Calculated properties

BaEuGa4O8 in Imm2 / r²SCAN / principal EFG component V_zz at the Ba site -11.5 ×10²¹ V/m² / EFG asymmetry parameter η at the Ba site 0.12 / abs(C_Q) for Ba 65.5 MHz / frequency of the uppermost Ba NQR line 32.8 MHz / principal EFG component V_zz at the Eu site -12.3 ×10²¹ V/m² / EFG asymmetry parameter η at the Eu site 0.56
C8H2CdCl2O4 in P2_1/c / r2SCAN+rVV10 / elastic stiffness constant C11 36.4 GPa / elastic stiffness constant C12 12.7 GPa / elastic stiffness constant C13 13.6 GPa / elastic stiffness constant C22 31.1 GPa / elastic stiffness constant C23 10.1 GPa / elastic stiffness constant C33 22.4 GPa
Cu3Cr4O12 in Im-3 / r2SCAN+U / mean Bader atomic volume of copper 8.3 Å^3 / mean Bader atomic volume of chromium 6.8 Å^3 / mean Bader atomic volume of oxygen 10.8 Å^3
Cs2La2CeSe6 in C2/m / r2SCAN+rVV10 / elastic stiffness constant C46 5.1 GPa
ordered Sr0.2Ca0.8Se in C2/m / r2SCAN+rVV10 / rms displacement of Sr along the a axis at 298 K 0.091 Å / root mean square displacement (RMSD) of Sr along the crystallographic b axis at 298 K 0.089 Å / Sr c-axis RMS displacement at 298 K 0.091 Å / rms displacement of Ca along the a axis at 298 K 0.095 Å / root mean square displacement (RMSD) of Ca along the crystallographic b axis at 298 K 0.095 Å / Ca c-axis RMS displacement at 298 K 0.096 Å
YPdSi in Pmmn / r²SCAN / calculated E_gap 0.00 eV
Mg5Ir3 in Cmmm / r²SCAN / mean Bader atomic volume of magnesium 5.5 Å^3 / mean Bader atomic volume of iridium 32.6 Å^3
NICl in P2_1/c / r2SCAN+rVV10 / principal EFG component V_zz at the N site -11.5 ×10²¹ V/m² / EFG asymmetry parameter η at the N site 0.00 / abs(C_Q) for N 5.67 MHz / frequency of the uppermost N NQR line 4.26 MHz / principal EFG component V_zz at the I site 186 ×10²¹ V/m² / EFG asymmetry parameter η at the I site 0.08